Calculated properties

CeH2CP2O6 [C2/m] / r2SCAN+U / distance to the convex hull: 124 meV per atom / density: 3.65 g/cm³